DFT results

Ca<sub>3</sub>La<sub>3</sub>(BO<sub>3</sub>)<sub>5</sub> (P6<sub>3</sub>mc, No. 186), for T = 600 K by DFT-r2SCAN => lattice thermal conductivity along the a axis 1.2 W/mK, LTC along the b-axis 1.2 W/mK, phonon thermal conductivity parallel to c 1.4 W/mK
Cr2MnIrN (Pmm2) by DFT-r2SCAN => largest local spin moment inside an integration sphere 3.00 μB
InAsS<sub>3</sub> (Pnma, No. 62), Dy dopant on an In site, in the growth limit that most favours this defect by r2SCAN+rVV10 with HSE06 band edges => formation energy with the Fermi level at midgap 0.59 eV
Ba<sub>3</sub>Ga<sub>2</sub>SnSi (Imm2, No. 44) by DFT-r2SCAN => interband ε<sub>2</sub> at 0.5 eV 5.3, interband ε<sub>2</sub> at 0.75 eV 8.9, interband ε<sub>2</sub> at 1 eV 13, interband ε<sub>2</sub> at 1.25 eV 12, interband ε<sub>2</sub> at 1.5 eV 12, interband ε<sub>2</sub> at 2 eV 14
orthorhombic barium digermanide by r2SCANh => calculated smallest valence-to-conduction band separation at the same k-point 1.30 eV, calculated E<sub>g</sub> (with SOC) 1.19 eV, theoretical density 5.11 g/cm3, energy relative to competing phases -70 meV atom⁻¹; vs measured: band gap = 1.0 eV (orthorhombic), density = 5.14 g/cm³ (orthorhombic BaSi2 type)
YCo2Si (Cmcm), (010) surface, ending in half a plane of Y over Co and, on the other side, ending in half a plane of Y over Si by DFT-r2SCAN => average surface energy 1.92 J/m2, average of the principal surface stresses (mean of both faces, tension positive) 0.9 N/m
alpha-Ga4GeO8 (C2/m), interstitial Ge, in the growth that favours it most by r2SCAN with HSE06 band edges (remark: further charges may be stable) => formation energy with the Fermi level at midgap 0.07 eV
CsCeHg<sub>2</sub>Br<sub>8</sub> (P-1, No. 2) by r2SCAN+rVV10 => V<sub>zz</sub>(Cs) -5.63 ×10²¹ V/m², asymmetry parameter of the electric field gradient at Cs 0.40, abs(C<sub>Q</sub>) for Cs 0.467 MHz, highest zero-field quadrupole resonance frequency of the Cs nuclei 0.098 MHz